crystal, symmetry, system, method, lowest zone-center optical phonon frequency (negative if imaginary) [cm⁻¹]
TaVMoRu, F4̄3m, -, hybrid DFT (HSE06), 185.6
MnFeInGa, Pmmm, -, hybrid DFT (HSE06), 96.01
Li8Al, I4/mmm, -, DFT (PBEsol), 185.8
Mg₃Pt₂ZnGa₃, P6̄2m, -, PET-MAD-S 1.6 (machine-learned potential), 86.80
Ga₂Sb₄N₃P₃, P3m1, -, DFT (PBEsol), 12.24
TiIrGeSi, P4mm, -, hybrid DFT (HSE06), 70.99
Nb9Fe2Ru, C2/m, "+2% biaxial strain in the (001) plane, other dimensions held", DFT (PBEsol), 96.46
Cu₂ZnTiS₂Se₂, Fmm2, -, hybrid DFT (HSE06), 65.03
cubic perovskite BaMoO₃, -, +2.4% equibiaxial strain in (001), hybrid DFT (HSE06), 132.5
HgZn6S7, R3m, -, PET-MAD-S 1.6 (machine-learned potential), 21.72
Ge₃O₄, P2₁/c, "+1.5% strain along the [001] axis, no transverse cell relaxation", rVV10, 94.10
BaCuZn2, R-3m, -, DFT (r2SCAN), 52.31